{"formula": "BaSrZr₂O₆", "sg": "No. 123", "xc": "DFT (PBEsol)", "cell volume V [Å³]": 143.7, "number of formula units Z": 1}
{"formula": "Mg4Nb2O9", "sg": "P-3c1", "xc": "r2SCAN meta-GGA", "volume of the unit cell [Å³]": 321.6, "number of formula units Z": 2, "volume per atom [Å³]": 10.72}